Computed values

Within DFT-r2SCAN, La5In4Ge (space group P4/mmm) is found to have a reflectance at 450 nm of 57 %, a reflectance at 550 nm of 60 %, a reflectance at 633 nm of 59 % and a reflectance at 650 nm of 59 %.
Nb3Ga2 (space group P4/mbm) was studied in DFT-r2SCAN, where its reflectance at 450 nm equals 48 %, its reflectance at 550 nm equals 50 %, its reflectance at 633 nm equals 51 % and its reflectance at 650 nm equals 51 %.
Sr2Ni3CuSi2 (space group P3m1) was studied in DFT-r2SCAN, where its reflectance at 450 nm equals 46 %, its reflectance at 550 nm equals 48 %, its reflectance at 633 nm equals 53 % and its reflectance at 650 nm equals 55 %.
Within DFT-r2SCAN, Hf3TiPt2N (space group Immm) is found to have a reflectance at 450 nm of 48 %, a reflectance at 550 nm of 50 %, a reflectance at 633 nm of 52 % and a reflectance at 650 nm of 53 %.
Within DFT-r2SCAN, MgPd2Au8 (space group Immm) is found to have a reflectance at 450 nm of 51 %, a reflectance at 550 nm of 55 %, a reflectance at 633 nm of 58 % and a reflectance at 650 nm of 59 %.
Within DFT-r2SCAN, Pt3Cu2Zn4 (space group C2/m) is found to have a reflectance at 450 nm of 54 %, a reflectance at 550 nm of 62 %, a reflectance at 633 nm of 68 % and a reflectance at 650 nm of 69 %.
Ca5Zn2Sn5 (space group Immm) was studied in DFT-r2SCAN, where its reflectance at 450 nm equals 56 %, its reflectance at 550 nm equals 53 %, its reflectance at 633 nm equals 53 % and its reflectance at 650 nm equals 53 %.
Within DFT-r2SCAN, GdRh3B2 (space group P6/mmm) is found to have a reflectance at 450 nm of 44 %, a reflectance at 550 nm of 49 %, a reflectance at 633 nm of 56 % and a reflectance at 650 nm of 57 %.